## tetragonal AgGaS2(101) deposited on tetragonal ZnSiAs2(101)
r²SCAN+rVV10 with dielectric-dependent hybrid r²SCAN band edges results
remark: this method missed its lab check
VBO (AgGaS2 relative to ZnSiAs2): -1.62 eV
CBO (AgGaS2 relative to ZnSiAs2): -0.74 eV